First-principles data

When brannerite-type copper metavanadate in C2/m is calculated with DFT (r2SCAN), the net magnetic moment is 0.00 μB per atom.
When La3CoGa in C2/m is calculated with DFT (r2SCAN), the net magnetic moment is 0.00 μB per atom.
When Co4Pt5Cu in P4/mmm (+2% biaxial strain in the (001) plane) is calculated with DFT (r2SCAN), the net magnetic moment is 1.03 μB per atom.
We ran DFT (r2SCAN) on Sr3Au2Zn3 in Cmcm and found that its net magnetic moment is 0.00 μB per atom.
When the (001) surface of CuZrF6 in C2/m (4.1 Å film) is calculated with DFT (r2SCAN), the net magnetic moment is 0.12 μB per atom.
We ran DFT (r2SCAN) on K5NpO5 in C2 and found that its net magnetic moment is 0.00 μB per atom.
When Ba3ScU2O9 in Cm is calculated with r2SCAN+U, the net magnetic moment is 0.20 μB per atom.
When CuBTe2 in I-42d is calculated with HSE06+D3, the net magnetic moment is 0.00 μB per atom.
We ran r2SCAN+rVV10 on KSmTe2 in R-3m (remark: 4f moments left out) and found that its net magnetic moment is 0.00 μB per atom.
We ran DFT (r2SCAN) on the Ir8Co (100) surface in I4/mmm (4.0 Å film) and found that its net magnetic moment is 0.29 μB per atom.
We ran DFT (r2SCAN) on RbLuSb2O7 in Ima2 and found that its net magnetic moment is 0.00 μB per atom.
We ran hybrid DFT (HSE06) on YFeB in P4/nmm (remark: doubtful: the cell isn't fully relaxed) and found that its net magnetic moment is 0.75 μB per atom.